Simulation summary

Calculations on FeCo4Sn5 (space group P4/mmm) with SevenNet-l3i5 (machine-learned potential) (remark: without LO-TO splitting) yield a highest optical phonon frequency at Γ of 178 cm-1. With r²SCAN, we obtain for URuGa5 (space group P4/mmm) a number of electrons in occupied 6d states per U atom of 3.2, a centroid of the occupied U 6d PDOS (E_F = 0) of -3.11 eV, a number of electrons in occupied 5f states per U atom of 2.9, a centroid of the occupied U 5f PDOS (E_F = 0) of -0.58 eV, a number of electrons in occupied 4d states per Ru atom of 7.5 and a centroid of the occupied Ru 4d PDOS (E_F = 0) of -2.30 eV.